[r2SCAN] strontium zinc oxysulfide (SrZnOS) (#29): ⟨V_Bader⟩(Sr) = 18.2 Å^3, ⟨V_Bader⟩(Zn) = 12.1 Å^3, ⟨V_Bader⟩(O) = 15.3 Å^3, ⟨V_Bader⟩(S) = 32.5 Å^3
[r²SCAN+U] Cl3 Fe1 Rb1 (#15): ⟨V_Bader⟩(Rb) = 29.0 Å^3, ⟨V_Bader⟩(Fe) = 10.6 Å^3, ⟨V_Bader⟩(Cl) = 30.6 Å^3
[r²SCAN+rVV10] Cl20 Cs3 Mn1 Zr7 (#167): ⟨V_Bader⟩(Cs) = 36.5 Å^3, ⟨V_Bader⟩(Mn) = 20.4 Å^3, ⟨V_Bader⟩(Zr) = 13.7 Å^3, ⟨V_Bader⟩(Cl) = 30.1 Å^3
[r2SCAN] In1 Pt1 Rh2 (#139): ⟨V_Bader⟩(Rh) = 15.5 Å^3, ⟨V_Bader⟩(Pt) = 17.6 Å^3, ⟨V_Bader⟩(In) = 13.4 Å^3
[r²SCAN+rVV10] C3H3Cu3I3N3 (Pnma): ⟨V_Bader⟩(Cu) = 15.6 Å^3, ⟨V_Bader⟩(C) = 7.8 Å^3, ⟨V_Bader⟩(N) = 13.6 Å^3, ⟨V_Bader⟩(H) = 6.1 Å^3, ⟨V_Bader⟩(I) = 42.6 Å^3
[r2SCAN] CaCrFeC2 (I-4m2): ⟨V_Bader⟩(Ca) = 13.4 Å^3, ⟨V_Bader⟩(Cr) = 9.5 Å^3, ⟨V_Bader⟩(Fe) = 10.4 Å^3, ⟨V_Bader⟩(C) = 14.6 Å^3
[r²SCAN+rVV10] Mg1 Mn1 Te3 Tl1 (#11): ⟨V_Bader⟩(Tl) = 30.8 Å^3, ⟨V_Bader⟩(Mg) = 7.3 Å^3, ⟨V_Bader⟩(Mn) = 14.6 Å^3, ⟨V_Bader⟩(Te) = 43.6 Å^3
[r2SCAN] Mn1 Se4 Ti1 Zr1 (#8): ⟨V_Bader⟩(Mn) = 12.2 Å^3, ⟨V_Bader⟩(Zr) = 13.7 Å^3, ⟨V_Bader⟩(Ti) = 11.0 Å^3, ⟨V_Bader⟩(Se) = 28.8 Å^3